Simulation summary

Q: What does r²SCAN give for InZn10Ca [#47]?
A: The elastic stiffness constant C11 is 162 GPa, the elastic stiffness constant C12 is 36.6 GPa, the elastic stiffness constant C13 is 31.6 GPa, the elastic stiffness constant C22 is 108 GPa, the elastic stiffness constant C23 is 54.9 GPa and the elastic stiffness constant C33 is 110 GPa.

Task: estimate the r²SCAN result for Ru12Sc2P7 [#174].
Answer: elastic stiffness constant C11 383 GPa, elastic stiffness constant C12 229 GPa, elastic stiffness constant C13 163 GPa, elastic stiffness constant C33 339 GPa and elastic stiffness constant C44 137 GPa

Q: What does r²SCAN give for Al3Mo [#12]?
A: The elastic stiffness constant C11 is 308 GPa, the elastic stiffness constant C12 is 107 GPa, the elastic stiffness constant C13 is 45.4 GPa, the elastic stiffness constant C22 is 251 GPa, the elastic stiffness constant C23 is 89.4 GPa and the elastic stiffness constant C33 is 289 GPa.

Task: estimate the r²SCAN result for YBiO2S [P3m1].
Answer: elastic stiffness constant C11 174 GPa, elastic stiffness constant C12 82.8 GPa, elastic stiffness constant C13 81.4 GPa, elastic stiffness constant C33 190 GPa, elastic stiffness constant C44 66.9 GPa and elastic stiffness constant C14 -1.6 GPa

Task: estimate the r²SCAN result for CaCu2GeSi [I4mm].
Answer: elastic stiffness constant C11 179 GPa, elastic stiffness constant C12 28.0 GPa, elastic stiffness constant C13 66.2 GPa, elastic stiffness constant C33 172 GPa, elastic stiffness constant C44 56.2 GPa and elastic stiffness constant C66 39.9 GPa

Q: What does r2SCAN+rVV10 give for Sb2AsSe2 [#12]?
A: The elastic stiffness constant C11 is 60.1 GPa, the elastic stiffness constant C12 is 14.1 GPa, the elastic stiffness constant C13 is 6.1 GPa, the elastic stiffness constant C22 is 90.7 GPa, the elastic stiffness constant C23 is 34.6 GPa and the elastic stiffness constant C33 is 50.9 GPa.

Q: What does r²SCAN give for PdPtGe [P-62m]?
A: The elastic stiffness constant C11 is 249 GPa, the elastic stiffness constant C12 is 180 GPa, the elastic stiffness constant C13 is 164 GPa, the elastic stiffness constant C33 is 201 GPa and the elastic stiffness constant C44 is 73.3 GPa.

Task: estimate the r²SCAN result for Ca3Zn4Sn2 [C2/m].
Answer: elastic stiffness constant C44 45.2 GPa, elastic stiffness constant C55 26.5 GPa, elastic stiffness constant C66 43.8 GPa, elastic stiffness constant C15 -25.9 GPa, elastic stiffness constant C25 1.9 GPa and elastic stiffness constant C35 -18.7 GPa

Task: estimate the r2SCAN and HSE06 result for Sr2YCu2GaO7 [Ima2].
Answer: elastic stiffness constant C11 186 GPa, elastic stiffness constant C12 75.0 GPa, elastic stiffness constant C13 69.3 GPa, elastic stiffness constant C22 239 GPa, elastic stiffness constant C23 87.3 GPa and elastic stiffness constant C33 265 GPa

Task: estimate the r2SCAN+rVV10 result for Ni2VS3 [P21/m].
Answer: elastic stiffness constant C46 28.0 GPa

Q: What does r²SCAN give for Ni7Nb2 [#12]?
A: The elastic stiffness constant C11 is 411 GPa, the elastic stiffness constant C12 is 166 GPa, the elastic stiffness constant C13 is 130 GPa, the elastic stiffness constant C22 is 391 GPa, the elastic stiffness constant C23 is 159 GPa and the elastic stiffness constant C33 is 415 GPa.

Task: estimate the r²SCAN result for ordered Ba0.25Ca0.75F2 [#221].
Answer: elastic stiffness constant C11 143 GPa, elastic stiffness constant C12 48.0 GPa and elastic stiffness constant C44 28.4 GPa

Task: estimate the r²SCAN result for ordered RhGe0.25Si0.75 [#6].
Answer: elastic stiffness constant C46 -1.1 GPa

Q: What does r2SCAN+U give for MnBaF4 [#36]?
A: The elastic stiffness constant C11 is 143 GPa, the elastic stiffness constant C12 is 39.5 GPa, the elastic stiffness constant C13 is 59.2 GPa, the elastic stiffness constant C22 is 67.1 GPa, the elastic stiffness constant C23 is 39.7 GPa and the elastic stiffness constant C33 is 68.6 GPa.

Q: What does r2SCAN+U give for MnMgO3 [#148]?
A: The elastic stiffness constant C15 is 2.0 GPa.

Task: estimate the r²SCAN result for Ca2Ir2Ga3 [C2/m].
Answer: elastic stiffness constant C11 104 GPa, elastic stiffness constant C12 55.4 GPa, elastic stiffness constant C13 48.2 GPa, elastic stiffness constant C22 163 GPa, elastic stiffness constant C23 103 GPa and elastic stiffness constant C33 155 GPa

Task: estimate the r²SCAN result for Fe6GaSi [P4/mmm].
Answer: elastic stiffness constant C11 214 GPa, elastic stiffness constant C12 151 GPa, elastic stiffness constant C13 151 GPa, elastic stiffness constant C33 218 GPa, elastic stiffness constant C44 124 GPa and elastic stiffness constant C66 126 GPa

Q: What does r²SCAN give for AuTi4C2 [#63]?
A: The elastic stiffness constant C44 is 85.4 GPa, the elastic stiffness constant C55 is 117 GPa and the elastic stiffness constant C66 is 141 GPa.

Task: estimate the r2SCAN+U result for NiLiRb5Si2O8 [#15].
Answer: elastic stiffness constant C11 56.7 GPa, elastic stiffness constant C12 17.3 GPa, elastic stiffness constant C13 40.8 GPa, elastic stiffness constant C22 62.3 GPa, elastic stiffness constant C23 25.1 GPa and elastic stiffness constant C33 73.1 GPa

Q: What does r²SCAN give for Sc4AsPSe2 [#10]?
A: The elastic stiffness constant C11 is 170 GPa, the elastic stiffness constant C12 is 46.6 GPa, the elastic stiffness constant C13 is 57.0 GPa, the elastic stiffness constant C22 is 171 GPa, the elastic stiffness constant C23 is 56.9 GPa and the elastic stiffness constant C33 is 153 GPa.

Task: estimate the r2SCAN+rVV10 result for MoTaS4 [#35] (remark: elastically unstable).
Answer: elastic stiffness constant C44 -7.9 GPa, elastic stiffness constant C55 80.5 GPa and elastic stiffness constant C66 24.2 GPa

Q: What does r²SCAN give for distorted perovskite HfCaS3?
A: The elastic stiffness constant C11 is 167 GPa, the elastic stiffness constant C12 is 40.3 GPa, the elastic stiffness constant C13 is 61.3 GPa, the elastic stiffness constant C22 is 158 GPa, the elastic stiffness constant C23 is 36.8 GPa and the elastic stiffness constant C33 is 113 GPa.

Task: estimate the r²SCAN result for Ta3W [Immm].
Answer: elastic stiffness constant C11 344 GPa, elastic stiffness constant C12 176 GPa, elastic stiffness constant C13 161 GPa, elastic stiffness constant C22 327 GPa, elastic stiffness constant C23 170 GPa and elastic stiffness constant C33 353 GPa

Task: estimate the r²SCAN result for Dy3Os [Pnma].
Answer: elastic stiffness constant C44 26.8 GPa, elastic stiffness constant C55 42.1 GPa and elastic stiffness constant C66 37.4 GPa